r2SCAN gives SrCaAuSi₃ (Fmmm) an interband ε2 (0.5 eV) of 17, an interband ε2 (0.75 eV) of 28, an interband ε2 (1 eV) of 12, an interband ε2 (1.25 eV) of 7.6, an interband ε2 (1.5 eV) of 7.7 and an interband ε2 (2 eV) of 13.
r2SCAN gives Y3NiPt2Pb3 (P-62m) a reflectance (450 nm) of 50 %, a reflectance (550 nm) of 51 %, a reflectance (633 nm) of 52 % and a reflectance (650 nm) of 53 %.
PBEsol gives MnGe₃SSe₃ (Cm) (remark: not the ground state; without LO-TO splitting) a top optical phonon of 200 cm⁻¹.
r2SCAN gives MnPdAs₆ (C2/m) an electrons per atom (filled shells, As 4p) of 3.4 and a band centre from the Fermi level (filled shells, As 4p) of -3.91 eV.
r2SCAN+rVV10 with HSE06 band edges gives a ScAl₃(110) contact to TlBr(110) (remark: this method failed a lab check: a barrier's change between two metals on one substrate) an electron barrier of -0.197 eV and a hole barrier of 2.05 eV.
r2SCAN+rVV10 gives LaTe₂S (Cmcm) a permittivity at 633 nm (ε1) of -4.4 and a permittivity at 633 nm (ε2) of 4.1.
r2SCAN gives ZnBeS₂ (Pna2₁) (evaluated at temperature T = 300 K) a cubic forces at classical thermal displacements percent of harmonic of 17, a four phonon percent of heat carrying phonons scattering of 6 and a tunnelling percent of conductivity of 1.
PBEsol gives K2MoOCl5 (I4mm) (-1% uniaxial strain along [100]) a net moment of 0.11 μB per atom.
r2SCAN + SOC predicts that mobile electrons in HgVO₃ (P-1) has a Seebeck coefficient at 600 K (doping 1e+18 per cm³) of -724 μV/K, a Seebeck coefficient at 600 K (doping 1e+19 per cm³) of -526 μV/K, a Seebeck coefficient at 600 K (doping 1e+20 per cm³) of -330 μV/K and a Seebeck coefficient at 600 K (doping 1e+21 per cm³) of -147 μV/K.
PBEsol gives GaAl₂As₃ (P3m1) a calculated band gap of 1.07 eV.
r2SCAN+rVV10 predicts that HfTiBi₄ (I422) has a states at Fermi level with spin-orbit coupling of 0.53 per eV per atom.
rSCAN predicts that Al₄AsP₃ (Pmm2) has a calculated smallest direct gap of 1.789 eV.